DFT-r2SCAN gives Zn2Au4ScCa (R-3m, No. 166) an energy above hull of 86 meV/atom, a cohesive energy of 3.43 eV/atom, a states at Fermi level of 0.44 per eV per atom, an unenhanced Sommerfeld coefficient of 8.40 mJ/(mol K²), a density of 10.96 g/cm³ and a formation energy with spin-orbit coupling of -0.596 eV/atom.